We ran r2SCAN+rVV10 on BaSbSe3 (space group P21/c) and found that its mean Bader effective charge Q<sub>B</sub> of Ba is 1.48 e, its mean Bader effective charge Q<sub>B</sub> of Sb is 0.99 e and its mean Bader effective charge Q<sub>B</sub> of Se is -0.82 e. When monoclinic CdSn<sub>5</sub>Te<sub>6</sub> (space group C2/m, #12) is calculated with WC (remark: doubtful: it includes the strain energy of another functional's geometry), the heat of formation is -0.30 eV/atom. We ran r2SCAN+rVV10 on Ba5Te4Se (space group Immm) (at 600 K) and found that its lattice thermal conductivity κ<sub>L</sub> is 2.1 W m⁻¹ K⁻¹, its lattice contribution to thermal conductivity in the isotopically pure limit is 2.1 W m⁻¹ K⁻¹, its lattice thermal conductivity including grain-boundary scattering (100 nm grains) is 1.7 W m⁻¹ K⁻¹, its phonon thermal diffusivity is 2.1 mm²/s, its C<sub>V</sub> is 0.99 MJ/(m³ K) and its heat-capacity-weighted anharmonic phonon linewidth as a percentage of frequency is 3.2. We ran r²SCAN on tetragonal Ce<sub>2</sub>Sc<sub>2</sub>Si<sub>2</sub>C (space group I4/mmm, #139) and found that its magnetic moment is 0.29 Bohr magnetons per atom. We ran LDA (VWN) on tetragonal VMo<sub>8</sub> (space group I4/mmm, #139) and found that its DOS near E<sub>F</sub> (about ±0.2 eV) is 0.568 states/eV per atom. We ran GGA-PBEsol on the (110) surface plane of tetragonal RuZn<sub>4</sub> (space group I4/m, #87) (17.7 Å slab) and found that its vacuum work function is 3.65 eV. We ran r²SCAN on trigonal Ga<sub>4</sub>P<sub>3</sub>As (space group P3m1, #156) and found that its unit cell dimension a is 3.879 Å, its lattice constant c is 12.80 Å, its ρ<sub>calc</sub> is 4.447 g cm⁻³ and its mean distance to the closest neighbouring atom is 2.375 Å. When NaCaGa4P4 (space group P-3m1) is calculated with GGA-PBEsol, the bulk modulus B<sub>0</sub> is 58 GPa.